First-principles data

r2SCAN meta-GGA gives titanium vanadium nitride (Ti$_7$VN$_8$) (#225) a highest phonon frequency of 607 cm-1, a mean phonon frequency of 393 cm-1, a Debye temperature of the mean phonon frequency of 754 K, a widest phonon gap of 180 cm-1, a zero point energy of 73.1 meV/atom and an isochoric specific heat at 298 K of 0.588 J/(g K).
r2SCAN meta-GGA predicts that Sr2Cu2CoO2S2 (I4/mmm) has a highest phonon frequency of 625 cm-1, a highest longitudinal phonon frequency at gamma of 584 cm-1, a mean phonon frequency of 200 cm-1, a Debye temperature of the mean phonon frequency of 384 K, a widest phonon gap of 0 cm-1 and a zero point energy of 37.2 meV/atom.